DFT results

CdInSbSe (space group R3m) was studied in r²SCAN+rVV10, where its VBM-referenced center of mass of the occupied Sb 5s partial DOS equals -9.15 eV, its number of electrons in occupied 5p states per Sb atom equals 3.8, its VBM-referenced center of mass of the occupied Sb 5p partial DOS equals -2.24 eV, its number of electrons in occupied 4p states per Se atom equals 5.0 and its VBM-referenced center of mass of the occupied Se 4p partial DOS equals -3.10 eV.